* CdTa2O6 (space group C2/m): PBEsol unit-cell volume 238.6 Å³, number of formula units Z 2
* Mn₂IrCo₂NiGa₂ (space group P4̄m2): MACE-MPA-0 (machine-learned potential) unit-cell volume (8 atoms) 101.2 Å³